First-principles data

crystal  symmetry  method  result
La3ScO  Pm-3m  DFT-PBEsol  cell volume V (5 atoms) 127.7 Å³
monoclinic Cs₃RbPb₄Br₁₂  Pm  DFT-PBEsol  cell volume V 724.0 Å³; number of formula units Z 1
Sc3RuIr2Al3  P-62m  DFT (LDA)  cell volume V (9 atoms) 143.3 Å³
SrRhPtGa2  P4/nmm  DFT-r2SCAN  cell volume V 193.6 Å³; number of atoms in the cell 10
ScAl5N6  R3  SevenNet-l3i5+D3(BJ) (machine-learned potential)  cell volume V (hexagonal axes, 36 atoms) 394.0 Å³
orthorhombic Dy₃Fe₂Si₇  Cmmm  DFT-PBE  cell volume V (Z = 2) 401.8 Å³; volume per atom 16.74 Å³
Mg2Mn2S3Se  Cm  SevenNet-0+D3(BJ) (machine-learned potential)  cell volume V 359.7 Å³; number of atoms in the cell 16
orthorhombic Ca₂SnS₃  Immm  PET-OMAD-S (machine-learned potential)  cell volume V 276.1 Å³; number of atoms in the cell 12